Calculations on La6P2SeS3 [C2/m] with r2SCAN+rVV10 yield an elastic constant (C46) of -12.3 GPa. Calculations on zirconium titanium nitride (Zr3TiN) [Pm-3m, no. 221] with DFT-r2SCAN yield a bulk modulus of 140 GPa. Calculations on IrPd2Bi4 [C2/m] with DFT-r2SCAN yield a width of hyperbolic range of 0.00 eV and a mean interband ε2 from 800 to 2500 nm of 52. Calculations on tantalum nitride (Ta4N3) [I4/mmm, no. 139] (+1.6% uniaxial strain along [001]) with PET-OMat-S (machine-learned potential) yield a lowest optical phonon at the zone centre (negative if imaginary) of 91.49 cm⁻¹.